r²SCAN+rVV10 predicts that RuSe6Sn2 in #11 has a magnetic moment of 0.00 μB per formula unit. r2SCAN gives NpO2 in #225 a total spin moment of 3.0 μB/formula unit. HSEsol predicts that O5Y2Zr in #14 has a total magnetic moment per formula unit of 0.00 μB. r2SCAN predicts that Cs3ScAs2 in Ibam has a total magnetic moment of 0.00 μB per formula unit. r2SCAN gives Cd2CrO9P2 in #9 (remark: another spin order may be lower) a total spin moment per formula unit of 2.00 μB. r2SCAN gives Na2Os4Si4Th in #139 a magnetic moment of 0.00 μB per formula unit. r2SCAN gives NO3Pa2 in #115 a magnetic moment per formula unit of 1.00 μB. r2SCAN predicts that AgAuO16P4Rh2 in #12 (remark: another spin order may be lower) has a net magnetic moment of 0.95 μB per formula unit. LDA+SOC gives Fe3NiPt2 in #12 a magnetic moment per formula unit of 9.31 μB. r2SCAN predicts that S4Y5Zn in #87 has a total spin moment of 0.00 μB/formula unit. r2SCAN gives Mn3Se4 in P-1 a magnetic moment of 0.00 μB/formula unit. optB86b-vdW predicts that Fe3Zn in #221 has a magnetic moment of 7.00 μB per formula unit. HSE06 gives BaCuO6Si2 in #7 (remark: the magnetic order is undecided) a total magnetic moment of 0.00 μB per formula unit. r2SCAN gives CaIn2Pt in #63 a magnetic moment of 0.00 μB per formula unit. vdW-DF3-opt2 gives anti-CdCl2-type Cs2O a magnetic moment per formula unit of 0.00 μB. r2SCAN gives La2MnP2F2 in P-4m2 a magnetic moment of 0.00 μB/formula unit.